r2SCAN gives Y6MgIn5 in Cmmm an energy width ΔE of the hyperbolic window of 0.00 eV and an average interband ε₂ between 800 and 2500 nm of 27. HSE06 predicts that a Tl_Al center in LaGa6Al in P4/mmm (site fraction 1/4) has a near-Fermi-level density of states (DOS, window half-width ≈ 0.4 eV) of 0.288 states/eV per atom. r2SCAN predicts that Ba3SrRhO6 in R-3c has a Pugh's ratio B/G of 2.19, a speed of longitudinal sound waves of 4.96 km/s, a transverse speed of sound of 2.64 km/s, a mean sound velocity v_m of 2.95 km/s, a characteristic Debye temperature Θ of 344 K and a minimum lattice contribution to the thermal conductivity of 0.87 W/(m·K). PBEsol+DMFT predicts that Pd4S in P-421c has a largest local d moment surviving at long times in the paramagnet of 0.031 μ_B, a maximum equal-time d-shell moment of 0.713 μ_B and a quasiparticle mass enhancement 1/Z of 1.091. r²SCAN with HSE06 band edges predicts that an O_i center in Y3InO6 in R-3 (Δμ at the growth limit of lowest defect ΔH_f) has a formation energy (charge +2, Fermi level at VBM) of 1.18 eV, a formation energy (charge +1, Fermi level at VBM) of 1.24 eV, a formation energy (charge 0, Fermi level at VBM) of 1.98 eV, a formation energy (charge -1, Fermi level at VBM) of 4.63 eV and a formation energy (charge -2, Fermi level at VBM) of 6.75 eV. r2SCAN predicts that Nd2RhSi3 in P6/mmm has a pressure coefficient of the highest-frequency mode of 7.8 cm-1/GPa, a mode Grüneisen parameter γ(ω_max) of 1.86, a minimum of −∂ln ω_i/∂ln V over modes with ω_i ≥ 50 cm-1 of 0.9 and a B of 102 GPa. r²SCAN+rVV10 with HSE06 band edges predicts that the KDyS2 (10-14)/NdPdBi (110) heterojunction (remark: 4f levels left out) has a VBO (KDyS2 − NdPdBi) of -2.60 eV and a CBO (KDyS2 − NdPdBi) of 0.35 eV. r2SCAN gives Al2CTe in P41212 a V/N of 19 Å³/atom. r2SCAN gives Sc4MgRh2Pd in R-3m a real permittivity ε′ at 633 nm of -0.32 and an imaginary permittivity ε″ at 633 nm of 11. r²SCAN+rVV10 gives metacinnabar (HgS) a centre wavenumber of the strongest Raman band of 166 cm-1. r2SCAN gives YGe2 in Cmmm a highest phonon frequency ω_max of 241 cm-1, a ⟨ω_ph⟩ of 136 cm-1, an equivalent Debye temperature for the first phonon frequency moment of 260 K, a maximum phonon gap width Δω_max of 0 cm-1, an energy of zero-point lattice vibrations of 25.3 meV per atom and a specific heat c_v at 298 K of 0.307 J/(g K). r2SCAN gives AgSi23 in Pm-3n an Ag 4d partial density of states at the Fermi level per eV per Ag atom of 0.013 and a Si 3p partial density of states at the Fermi level per eV per Si atom of 0.055.